Simulation summary

Within an independent-particle absorption spectrum (r2SCAN+rVV10, shifted to HSE06's gap), Ca$_4$BiBr$_5$ (space group C2/m, #12) (gap: HSE06, wavelength: 589, thickness: 500) is found to have a calculated absorption onset relative to the band gap of 0.05 eV, a polarization-dependent absorption edge shift of 1.30 eV, an abs. coeff. (589 nm) of 3.59 per μm, a theoretical maximum solar cell efficiency for a film 500 nm thick of 24.1 %, a n at 589 nm of 2.17 and a birefringence (λ = 589 nm) of 0.033.

Sr$_3$WN$_4$ (space group P$\bar{4}$2$_1$c, #114) (gap: own, wavelength: 589, thickness: 500) was studied in r²SCAN, where its calculated absorption onset relative to the band gap equals 0.22 eV, its calculated Kane energy at the minimum direct band gap equals 0.26 eV, its n at 589 nm equals 2.59 and its birefringence (λ = 589 nm) equals 0.072.